B3PW91 run on MgHg₂Se₂S (P1) finished: calculated energy gap = 1.3 eV
r2SCAN meta-GGA run on RhGa₄Al (I4/mcm) finished: ΔHf = -0.4 eV atom⁻¹
r2SCAN meta-GGA run on Ag(AsF₆)F (Imma) finished: C44 = 7.7 GPa, C55 = 4.7 GPa, C66 = 1.9 GPa
r2SCAN+rVV10 run on KLi2NbS4 (I-42m) finished: volume = 23 Å3/atom
r2SCAN with HSE06 band edges run on Ca₂(Se₂O₅)(SeO₃) (P1̄), oxygen-site sulfur, site multiplicity 2, Wyckoff letter i, coordinates 0.25, 0.07, 0.96 (remark: further charges may be stable) finished: ZPL (e⁻ capture at q = +2) = 3.23 eV, relaxation energy for electron capture in charge state +2 = 1.96 eV, avg. phonon energy (e⁻ capture at q = +2) = 32 meV, lower bound on the electron–phonon coupling strength (Huang–Rhys S) for electron capture at defect charge +2 = 61.0, configuration-coordinate crossing-point barrier for electron capture by the +2 charge state = 0.20 eV, emission maximum assuming radiative electron capture by a center of charge +2 = 1.27 eV
r2SCAN meta-GGA run on NaTa(BO₃)₂ (R3̄) finished: E_above_hull = 20 meV atom⁻¹, cohesive energy per atom = 6.58 eV atom⁻¹, calculated density = 4.89 g/cm3, ΔHf (incl. SOC) = -2.735 eV atom⁻¹
r2SCAN+rVV10, against HSE06's band edges run on Tl4HfS4 (P-1), P on S's site finished: deepest defect level measured from the nearest band edge = 0.82 eV, depth of the donor charge transition level from the CBM = 1.25 eV, acceptor transition level of the dopant relative to the valence-band maximum = 0.82 eV
HSE06 + spin-orbit coupling run on Cd₄SiS₆ (Cc), conduction electrons finished: Seebeck coefficient at 900 K and a carrier concentration of 1e+18 cm⁻³ = -449 μV K⁻¹, Seebeck coefficient at 900 K and a carrier concentration of 1e+19 cm⁻³ = -256 μV K⁻¹, Seebeck coefficient at 900 K and a carrier concentration of 1e+20 cm⁻³ = -100 μV K⁻¹
r2SCAN+rVV10 run on RbLiUTe₃ (Cmcm) finished: mean net atomic charge of Rb from Bader analysis = 0.80 e, mean net atomic charge of Li from Bader analysis = 0.86 e, mean net atomic charge of U from Bader analysis = 1.79 e, mean net atomic charge of Te from Bader analysis = -1.15 e
DFT (PBEsol) run on YSc2InN4 (P2/m) finished: ΔHf = -1.4 eV atom⁻¹
r2SCAN+rVV10 run on Y₃MgIn₃Te₈ (R3̄m) finished: 400–700 nm absorption cross section per volume of a sphere in water in the small-particle limit = 5.9 μm²/μm³, 700–1350 nm absorption cross section per volume of a sphere in water in the small-particle limit = 4.0 μm²/μm³
r2SCAN meta-GGA run on SrCu₂Zn₁₀ (Fmmm) finished: modulus of the copper nuclear quadrupole coupling e²Qq/h = 9.29 MHz, max. NQR freq. (Cu) = 4.66 MHz